First-principles data

When cubic ytterbium gallium oxide Yb₃Ga₅O₁₂ (Ia3̄d) is calculated with r²SCAN, the calculated minimum direct energy gap is 1.06 eV and the calculated band gap with SOC is 0.83 eV.
When double perovskite La₂MgGeO₆ is calculated with HSE, the calculated minimum direct energy gap is 6.23 eV, the calculated band gap with SOC is 6.10 eV, the volumetric mass density is 6.69 g/cc and the E_hull (compound itself excluded from the hull) is 3 meV/atom.
When orthorhombic MgSnSbAs (I2₁2₁2₁) is calculated with HSE, the calculated minimum direct energy gap is 0.91 eV.